| Crystal | Symmetry | Functional | Remark | Result |
|---|---|---|---|---|
| BaReF₆ | No. 148 | DFT (r2SCAN) | - | cell volume (hexagonal axes, 24 atoms) 346.8 Å³; volume per atom 14.45 Å³ |
| Nb₂Te₂ICl₅ | No. 3 | r²SCAN+D4 | - | cell volume V 595.8 Å³; number of formula units Z 2; volume per atom 29.79 Å³ |
| HfSi₃O₈ | No. 71 | DFT (r2SCAN) | - | unit cell volume 216.5 Å³; number of atoms in the cell 24 |
| Co2CuAgAl4 | C222 | EAM (force field) | doubtful: it relaxed to a cell whose proportions differ from the given one's by over 8% | unit cell volume (Z = 2) 237.5 Å³ |
| KIBr₄ | No. 140 | r²SCAN+rVV10 | - | cell volume V (Z = 4) 857.3 Å³ |
| Nb₃MoS₅Se₃ | No. 8 | GFN1-xTB (tight binding) | doubtful: it relaxed to a cell whose proportions differ from the given one's by over 8% | unit cell volume 417.8 Å³; number of formula units Z 2 |
| Zr₆BiSb₂O₆ | No. 69 | MACE-MPA-0 (machine-learned potential) | - | unit cell volume 960.6 Å³; number of atoms in the cell 60 |
| MgZnSi₂O₆ | No. 146 | MACE-MPA-0 (machine-learned potential) | - | unit-cell volume (hexagonal axes, 30 atoms) 273.0 Å³ |